Crystal & Symmetry & Method & Unit-cell volume [Å³] & Number of atoms in the cell \\
\hline
Be5Si2N6 & Pmm2 & r2SCAN meta-GGA & 99.71 & 13 \\